DFT results

## Chevrel-phase Mo3Te4
r²SCAN results
orientation-averaged linear expansion coefficient α(300 K): 8.9 ppm/K
average linear CTE (300–1000 K): 8.7 ppm/K
fully quasi-harmonic thermal expansion coefficient at room temperature: 9.4 ppm/K
electronic part of the thermal expansion: -0.3 ppm/K
thermodynamic Gruneisen parameter (300 K): 0.63
thermal pressure coefficient at room temperature: 0.96 MPa/K

## strontium tin oxide Sr4Sn3O10 (I4/mmm, #139), +0.8% biaxial strain in the (100) plane
r2SCAN+rVV10 results
calculated band gap: 2.5 eV

## C9H11AlO2Se (P-1, #2)
r2SCAN+rVV10 results
3p-projected electron count per Al site in the occupied bands: 1.0
occupied Al 3p band center relative to the valence band maximum: -4.79 eV
1s-projected electron count per H site in the occupied bands: 0.8
occupied H 1s band center relative to the valence band maximum: -5.48 eV
2p-projected electron count per C site in the occupied bands: 2.9
occupied C 2p band center relative to the valence band maximum: -3.85 eV

## Sr2CaCu4O8 (Cmmm)
r²SCAN results
worst-axis ρ0λ: 254 ×10⁻¹⁶ Ω m²

## Na2CaMg(PO4)2 (P2_1/c, #14)
r2SCAN+SOC results
energy separation of the spin-split valence bands: 0.00 meV
valence-band spin-splitting coefficient α: 0.00 eV Å
spin splitting of the conduction band: 0.00 meV
CB spin-splitting coefficient α: 0.00 eV Å

## Ca3PN (Pnma, #62)
r²SCAN results
Ca RMS displacement per axis at 298 K: 0.101 Å
P RMS displacement per axis at 298 K: 0.104 Å
N RMS displacement per axis at 298 K: 0.081 Å

## manganese zirconium fluoride MnZrF6 (R-3, #148)
r2SCAN+U results
energy above the convex hull: 16 meV per atom
crystal density: 3.28 g/cm^3
measured: density = 3.18 g/cm³ (hexagonal, LiSbF6 type, X-ray density)

## BaSiTe3 (P-1, #2)
HSE06+SOC results
intrinsic Seebeck coefficient at 900 K with DOS scattering: 265 uV/K